Computed values

According to DFT (r2SCAN), HfTiAg in P4/nmm has a volume of 19 Å³ per atom.
At the DFT (r2SCAN) level, Sm2GeB2O8 in Pbcn shows an electron Frohlich coupling of 2.60, an electron polaron binding of 170 meV, an electron polaron mass of 1.2 m_e and a mean longitudinal polar phonon of 63 meV.
According to DFT-PBEsol, HfTi2N3 in Immm has a formation energy of -1.9 eV per atom.
According to r2SCAN+U+rVV10, Rb2MnFeBr6 in C2/m, monoclinic has an effective density of valence states at 300 K of 2.4e+20 per cm³, a distance to the next valence band of its spin of 0.21 eV and a distance to the valence top of the other spin of 0.28 eV.